Calculated properties

Calculations on orthorhombic ordered K1.5Na0.5Se [Ibam] with r2SCAN+rVV10 yield an electron effective mass of 0.30 m_0.
With HSE06 fit to orders, Monte Carlo, we obtain for tetragonal chromium vanadate [P41] (couplings: orders-hse06, transition: Curie, tesla: 5) a T_C (HSE06, energy mapping) of 17 K.
Calculations on CrRu2Zn2 [I4/mmm] with r²SCAN yield a 11 component of the elastic stiffness tensor in Voigt notation of 240 GPa, a 12 component of the elastic stiffness tensor in Voigt notation of 107 GPa, a 13 component of the elastic stiffness tensor in Voigt notation of 148 GPa, a 33 component of the elastic stiffness tensor in Voigt notation of 191 GPa, a 44 component of the elastic stiffness tensor in Voigt notation of 123 GPa and a 66 component of the elastic stiffness tensor in Voigt notation of 89.8 GPa.
Calculations on rhombohedral CuGa4MnSe8 [R3m] ((0001) biaxial strain, ε_∥ = +4.5%, ε_⊥ = 0) with PBEsol+DMFT yield a maximum long-time d-shell magnetic moment in the paramagnetic phase of 3.949 μ_B and a largest equal-time local magnetic moment of any d shell of 4.067 μ_B.
With r2SCAN+rVV10, we obtain for orthorhombic VMnIrNi [Pmmm] (remark: doubtful) a volume per atom of 12.6 Å³/atom.
Calculations on rhombohedral MgZnSeTe [R3m] with GGA-PBEsol (remark: doubtful) yield a lattice thermal conductivity κ_L along c at 300 K of 8.821 W/m·K.
Calculations on fct iron platinum with HSE (remark: without LO-TO splitting) yield a maximum zone-center phonon frequency (no LO-TO splitting) of 239 cm⁻¹.
With HSE, we obtain for Nb_Hf in rhombohedral Ca2Hf7O16 [R-3] (3a (0, 0, 0)) a charge-state transition level (0/+1) referenced to the VBM of 3.92 eV, a charge-state transition level (0/+1) under the CBM of 2.06 eV, a charge-state transition level (−3/−2) referenced to the VBM of 5.53 eV and a charge-state transition level (−3/−2) under the CBM of 0.45 eV.
Calculations on tetragonal V4Mn5Zn [P4/mmm] with r²SCAN yield a g(E_F) of 0.42 per eV per atom.
With r2SCAN+rVV10, we obtain for a-As48Ga17Se35 (remark: a learned potential made the glass; the alloy has partly unmixed; this method failed its lab check; its conductivities tend to be low) an AF thermal conductivity at 600 K of 0.180 W/m·K.
Calculations on holes in Ba3V2O8 [R-3m] with HSE06 + SOC yield a Seebeck coefficient at 900 K and a carrier concentration of 1e+18 cm⁻³ of 852 uV/K, a Seebeck coefficient at 900 K and a carrier concentration of 1e+19 cm⁻³ of 654 uV/K, a Seebeck coefficient at 900 K and a carrier concentration of 1e+20 cm⁻³ of 456 uV/K and a Seebeck coefficient at 900 K and a carrier concentration of 1e+21 cm⁻³ of 260 uV/K.
Calculations on trigonal W3MoTe2Se4S2 [P3m1] with HSE yield a theoretical band-gap energy of 0.20 eV.
With r²SCAN, we obtain for tetragonal LaScGe [I4/mmm] a La-projected mean phonon frequency of 97 cm⁻¹, a Sc-projected mean phonon frequency of 165 cm⁻¹ and a Ge-projected mean phonon frequency of 135 cm⁻¹.
With HSE06 + SOC, we obtain for n-type conduction in trigonal BaSrZn2O2Te2 [P3m1] a Seebeck coefficient at 600 K and a carrier concentration of 1e+18 cm⁻³ of -403 uV/K, a Seebeck coefficient at 600 K and a carrier concentration of 1e+19 cm⁻³ of -219 uV/K and a Seebeck coefficient at 600 K and a carrier concentration of 1e+20 cm⁻³ of -136 uV/K.
With r²SCAN, we obtain for rhombohedral Sc4RhZn2Ga [R-3m] a rhodium electric field gradient (V_zz) of 0.95 ×10²¹ V/m², a quadrupole asymmetry parameter for rhodium of 0.00, a zinc electric field gradient (V_zz) of 0.67 ×10²¹ V/m², a quadrupole asymmetry parameter for zinc of 0.00, a magnitude of C_Q(Zn) of 1.98 MHz and a highest zero-field quadrupole resonance frequency of the Zn nuclei of 0.594 MHz.
With r²SCAN, we obtain for Pd16Se7 [I-43m] a g(E_F) of 0.69 per eV per atom.